Computed values

[DFT (r2SCAN)] orthorhombic Bi2 Hg1 Np1 O8 in Cmmm, 237Np Mössbauer spectroscopy: Np IS vs. NpAl2 = -80 mm/s
[r2SCAN+rVV10] monoclinic Ac1 Cs3 Np2 Te6 in C2/m, 237Np Mössbauer spectroscopy: Np IS vs. NpAl2 = 25 mm/s